Computed values

| Formula | Method | Result |
|---|---|---|
| P63/mmc C(0001) on P-4m2 InGaAs2(100) [zincblende (110)] | r2SCAN+rVV10 | shortest interatomic distance across the interface 3.47 Å; dipole-induced potential shift at the interface -0.365 eV |
| Fm-3m CaO(100) on P43212 Y2Ge2O7(001) | r2SCAN+rVV10 | shortest interatomic distance across the interface 2.21 Å |
| fcc lead(111) on cubic SnF3(111) | r2SCAN+rVV10 | shortest interatomic distance across the interface 2.64 Å; dipole-induced potential shift at the interface -1.01 eV |
| Fddd BaAu2P4(001) on Pnma ThS2(100) | r2SCAN+rVV10 | shortest interatomic distance across the interface 2.13 Å |
| silica(001) [P4_12_12] on cubic zinc sulfide (100) | r2SCAN+rVV10 | shortest interatomic distance across the interface 1.85 Å |
| orthorhombic Ru4Si3(001) on monoclinic strontium pyroborate (001) | r2SCAN+rVV10 | shortest interatomic distance across the interface 1.95 Å; dipole-induced potential shift at the interface 2.73 eV |
| P63/mmc CrSb(10-11) on Immm K2PtS2(011) | r2SCAN+rVV10 | shortest interatomic distance across the interface 2.41 Å; dipole-induced potential shift at the interface 1.92 eV |
| hexagonal niobium nitride (10-10) on wurtz-stannite copper zinc silicon sulfide (010) | r2SCAN+rVV10 | shortest interatomic distance across the interface 1.98 Å; dipole-induced potential shift at the interface 0.266 eV |
| rock-salt sodium iodide (110) on rhombohedral BiAlO3(11-20) | r2SCAN+rVV10 | shortest interatomic distance across the interface 2.27 Å |
| cubic zinc sulfide (110) on cubic carbon(110) | r2SCAN+rVV10 | shortest interatomic distance across the interface 1.82 Å |
| P4/mmm BaNb4O6(001) on Pnnm RuAs2(101) | r2SCAN+rVV10 | shortest interatomic distance across the interface 2.49 Å; dipole-induced potential shift at the interface -1.00 eV |
| I-42d ZnSnSb2(100) on I-42d CuAlTe2(001), fit 2 | r2SCAN+rVV10 | shortest interatomic distance across the interface 2.51 Å |